Computed values

Within DFT-PBE, Cs4PtTl4 [P-43m] is found to have a magnetic moment per formula unit of 0.00 μB.
LuZr2Si2 [P4/mbm] was studied in DFT-r2SCAN, where its magnetic moment per formula unit equals 0.55 μB.